{"compound": "Hf3ScN2", "space_group": "P-3m1", "system": "interstitial H atom (H_i)", "method": "DFT (r2SCAN)", "H binding energy (one added atom) [eV]": 1.19, "effective volume of one added hydrogen atom [Å^3]": 0.5, "Δμ_tot of the cell upon incorporation of a single H atom [Bohr magnetons]": 1.83}